DFT results

compound & symmetry & method & remark & result \\
\hline
PdZn₂ & Cmm2 & r²SCAN & - & total spin moment 0.00 μB per formula unit \\
Mo8Ga41 & R-3 & revTPSS & - & total spin moment 0.00 μB per formula unit \\
BaCF₂O₃Zn & P6₃/m & r2SCAN+rVV10 & - & net magnetic moment 0.00 μB per formula unit \\
β-Ca₃N₂ & - & r2SCAN+rVV10 & - & net moment per formula unit 0.00 μB \\
Fe2Co3Ir2 & C2/m & r²SCAN & - & magnetic moment 12.07 μB per formula unit \\
NaBaMn4As4 & Cmmm & r²SCAN & - & total moment μ_tot 0.00 μB per formula unit \\
rhombohedral I₃Sb & R3̄ & r2SCAN+D4 & - & magnetic moment 0.00 μB/formula unit \\
zinc-blende SeZn & - & r2SCAN+rVV10 & - & magnetic moment 0.00 μB per formula unit \\
AsFeO₆Pb₂ & Fm3̄m & optB88-vdW+SOC & not the ground state & total spin moment 5.00 μB per formula unit \\
TiTl₂ & P3̄m1 & optB86b-vdW & the magnetic order is undecided & net magnetic moment 0.9 μB per formula unit \\
CrHO₂ & Pmn2₁ & GGA-PBEsol & - & total spin moment per formula unit 0.00 μB \\
KNdTe₂ & R3̄m & r2SCAN+D4 & other calculations of this phase find no net moment & total magnetic moment 3.0 μB/formula unit \\
N₃Nd₂Tc & Immm & r²SCAN & 4f moments left out & total spin moment 0.00 μB/formula unit \\
GaMg₇N₁₆NaZn₁₅ & P3m1 & r2SCANh & - & magnetic moment per formula unit 0.00 μB \\
Cs₄Na₂Se₃ & C2/m & GGA-PBE & - & total magnetic moment 0.00 μB per formula unit \\
Ba₂Ge₇Mg₁₀ & I4/mmm & r²SCAN & - & net magnetic moment 0.00 μB per formula unit \\
CuGe₂InP₄ & P4̄2c & r2SCAN+rVV10 & - & magnetic moment 0.00 μB per formula unit \\
Fe₅Sc & P6/mmm & TASK & another spin order may be lower & magnetic moment per formula unit 11.49 μB \\
CoFe & Pm-3m & GGA-PBE & - & total magnetic moment 4.62 μB per formula unit \\
As₄BaMgMn₄ & I4̄m2 & r²SCAN & - & magnetic moment per formula unit 0.00 μB \\
AlSbTeZn & P3m1 & HSE06+D3 & - & magnetic moment 0.00 μB/formula unit \\
AgGd₂Si₃ & Fddd & r2SCAN+rVV10 & the magnetic order is undecided & total magnetic moment 0.00 μB/formula unit \\
Co₃La₈Pt₂ & C2/m & r²SCAN & - & magnetic moment per formula unit 0.00 μB \\
K2TlY2ScS6 & C2/m & B3LYP & - & magnetic moment per formula unit 0.00 μB \\